Simulation summary

When Fe3Sn in Pm-3m is calculated with PBEsol+DMFT at 600 K with a fixed double counting, the magnetic-ion PDOS normalized to the total DOS at the poorer DMFT gap edge (0 when the gap is absent or determined by a wide band) is 0.00 % and the site-averaged persistent magnetic moment μ_Fe in DMFT is 1.97 Bohr magnetons.
When MnGaAl2 in I4/mmm is calculated with PBEsol+DMFT at 600 K with a fixed double counting, the magnetic-ion PDOS normalized to the total DOS at the poorer DMFT gap edge (0 when the gap is absent or determined by a wide band) is 0.00 %.
We ran r2SCAN+DMFT at 600 K with a fixed double counting on LiCo2MoN4 in I-42m (double counting: fixed, bands: r2scan, kelvin: 600) and found that its magnetic-ion PDOS normalized to the total DOS at the poorer DMFT gap edge (0 when the gap is absent or determined by a wide band) is 0.00 %.
We ran PBEsol+DMFT at 600 K with a fixed double counting on MnAl3 in P42/mnm (double counting: fixed, bands: pbesol, kelvin: 600) and found that its magnetic-ion PDOS normalized to the total DOS at the poorer DMFT gap edge (0 when the gap is absent or determined by a wide band) is 0.00 % and its site-averaged persistent magnetic moment μ_Mn in DMFT is 0.87 Bohr magnetons.
We ran r2SCAN+DMFT at 600 K with a fixed double counting on LaMn2P2 in I4/mmm and found that its magnetic-ion PDOS normalized to the total DOS at the poorer DMFT gap edge (0 when the gap is absent or determined by a wide band) is 0.00 %.
When Co3MoN4 in I-42m is calculated with r2SCAN+DMFT at 600 K with a fixed double counting, the magnetic-ion PDOS normalized to the total DOS at the poorer DMFT gap edge (0 when the gap is absent or determined by a wide band) is 0.00 %.
When Ti2MoCo4Al in P4/mmm (double counting: fixed, bands: pbesol, kelvin: 600) is calculated with PBEsol+DMFT at 600 K with a fixed double counting, the magnetic-ion PDOS normalized to the total DOS at the poorer DMFT gap edge (0 when the gap is absent or determined by a wide band) is 0.00 %.
When Mn8Al9Ge7 in P4mm (double counting: fixed, bands: r2scan, kelvin: 600) is calculated with r2SCAN+DMFT at 600 K with a fixed double counting, the magnetic-ion PDOS normalized to the total DOS at the poorer DMFT gap edge (0 when the gap is absent or determined by a wide band) is 0.00 %.
We ran r2SCAN+DMFT at 600 K on RuIr3O8 in Immm (double counting: following, bands: r2scan, kelvin: 600) and found that its magnetic-ion PDOS normalized to the total DOS at the poorer DMFT gap edge (0 when the gap is absent or determined by a wide band) is 0.00 % and its quasiparticle renormalization factor Z (DMFT) is 0.89.
When Ni5B2 in C2/c is calculated with r2SCAN+DMFT at 600 K with a fixed double counting, the magnetic-ion PDOS normalized to the total DOS at the poorer DMFT gap edge (0 when the gap is absent or determined by a wide band) is 0.00 %.
We ran PBEsol+DMFT at 600 K with a fixed double counting on TmFePd6 in P4/mmm (remark: 4f levels left out) and found that its magnetic-ion PDOS normalized to the total DOS at the poorer DMFT gap edge (0 when the gap is absent or determined by a wide band) is 0.00 %.
We ran PBEsol+DMFT at 600 K with a fixed double counting on Co2VO6 in P-31m (double counting: fixed, bands: pbesol, kelvin: 600) and found that its magnetic-ion PDOS normalized to the total DOS at the poorer DMFT gap edge (0 when the gap is absent or determined by a wide band) is 0.00 %.
We ran r2SCAN+DMFT at 600 K with a fixed double counting on Mn6CoRu in P4/mmm (double counting: fixed, bands: r2scan, kelvin: 600) and found that its magnetic-ion PDOS normalized to the total DOS at the poorer DMFT gap edge (0 when the gap is absent or determined by a wide band) is 0.00 % and its site-averaged persistent magnetic moment μ_Mn in DMFT is 3.00 Bohr magnetons.
We ran r2SCAN+DMFT at 600 K with a fixed double counting on Nb2Mn4Ga3C3 in Cmcm (double counting: fixed, bands: r2scan, kelvin: 600) and found that its magnetic-ion PDOS normalized to the total DOS at the poorer DMFT gap edge (0 when the gap is absent or determined by a wide band) is 0.00 %.
When Nb2VS9 in P21/m (double counting: fixed, bands: pbesol, kelvin: 600) is calculated with PBEsol+DMFT at 600 K with a fixed double counting, the magnetic-ion PDOS normalized to the total DOS at the poorer DMFT gap edge (0 when the gap is absent or determined by a wide band) is 25 %.
We ran r2SCAN+DMFT at 600 K with a fixed double counting on Co4Rh5Pt in P-3m1 and found that its magnetic-ion PDOS normalized to the total DOS at the poorer DMFT gap edge (0 when the gap is absent or determined by a wide band) is 0.00 %.
We ran r2SCAN+DMFT at 600 K with a fixed double counting on TiNb5C4 in C2/m and found that its magnetic-ion PDOS normalized to the total DOS at the poorer DMFT gap edge (0 when the gap is absent or determined by a wide band) is 0.00 %.
We ran r2SCAN+DMFT at 600 K on GaTi8N4 in I4/m and found that its magnetic-ion PDOS normalized to the total DOS at the poorer DMFT gap edge (0 when the gap is absent or determined by a wide band) is 0.00 %.
When BaLaV2O6 in P4/mmm (double counting: following, bands: pbesol, kelvin: 600) is calculated with PBEsol+DMFT at 600 K, the magnetic-ion PDOS normalized to the total DOS at the poorer DMFT gap edge (0 when the gap is absent or determined by a wide band) is 0.00 %.
When Sc2Fe3Si in P63/mmc is calculated with r2SCAN+DMFT at 600 K with a fixed double counting, the magnetic-ion PDOS normalized to the total DOS at the poorer DMFT gap edge (0 when the gap is absent or determined by a wide band) is 0.00 %.
When Nb3V2N6 in P63/mcm is calculated with PBEsol+DMFT at 600 K with a fixed double counting, the magnetic-ion PDOS normalized to the total DOS at the poorer DMFT gap edge (0 when the gap is absent or determined by a wide band) is 0.00 %.
When NbCrC2 in R-3m (j: 0.35, double counting: fixed, bands: pbesol, kelvin: 600) is calculated with PBEsol+DMFT at 600 K with J = 0.35 eV and a fixed double counting, the magnetic-ion PDOS normalized to the total DOS at the poorer DMFT gap edge (0 when the gap is absent or determined by a wide band) is 0.00 %.
We ran PBEsol+DMFT at 600 K on CrIrO5 in C2 (double counting: following, bands: pbesol, kelvin: 600) and found that its magnetic-ion PDOS normalized to the total DOS at the poorer DMFT gap edge (0 when the gap is absent or determined by a wide band) is 0.00 %.
When Mg6Ni in P-1 is calculated with PBEsol+DMFT at 600 K with a fixed double counting, the magnetic-ion PDOS normalized to the total DOS at the poorer DMFT gap edge (0 when the gap is absent or determined by a wide band) is 0.00 %.
When Y2Rh3Si5 in C2/c is calculated with PBEsol+DMFT at 600 K with a fixed double counting, the magnetic-ion PDOS normalized to the total DOS at the poorer DMFT gap edge (0 when the gap is absent or determined by a wide band) is 0.00 %.